First-principles data

crystal; space group; theory; remark; result
LaYGa2O6; I-42m, No. 121; SevenNet-l3i5 (machine-learned potential); -; unit cell volume (20 atoms) 233.9 Å³
BaFe(SO4)2; R-3; r2SCAN+U; -; unit cell volume (hexagonal axes, Z = 3) 464.4 Å³
HfZrSeTe3; Cm, No. 8; rVV10; -; "unit cell volume (12 atoms) 362.7 Å³; volume per atom 30.22 Å³"
GeBiSbTe4; I-4m2, No. 119; GGA-PBEsol; -; unit cell volume (14 atoms) 440.5 Å³
Co5Ni4Ag3; Cm, No. 8; MACE-MPA-0 (machine-learned potential); -; unit cell volume (24 atoms) 307.1 Å³
Cd2Ge2PAs3; C2, No. 5; r²SCAN; -; "unit cell volume 392.3 Å³; number of formula units Z 2"
1T-SnSSe; -; PBE+D3(BJ); doubtful; "unit cell volume 72.09 Å³; number of formula units Z 1"
Na3LaO3; P-31m, No. 162; r²SCAN; -; "unit cell volume 219.8 Å³; number of atoms in the cell 14; volume per atom 15.70 Å³"
Cs2CuInCl6; Fm-3m; GGA-PBE; -; unit cell volume (Z = 4) 1110 Å³
BaGeCO; R3m, No. 160; GGA-PBEsol; -; "unit cell volume (hexagonal axes) 235.5 Å³; number of atoms in the cell 12"
CdHgZn3Te5; R3m, No. 160; r2SCAN+D4; -; "unit cell volume (hexagonal axes) 923.9 Å³; number of atoms in the cell 30"
LiFeI4; I-4, No. 82; r2SCAN+rVV10; -; "unit cell volume 448.0 Å³; number of formula units Z 2"